First-principles data

* CoNi<sub>3</sub>Cu<sub>4</sub> in R3m: MACE-MPA-0 (machine-learned potential) elastic constant C44 57.71 GPa, Poisson's ratio (Hill average) 0.310, longitudinal speed of sound in a polycrystal 5.401 km/s, transverse speed of sound in a polycrystal 2.834 km/s, elastic Debye temperature 419.6 K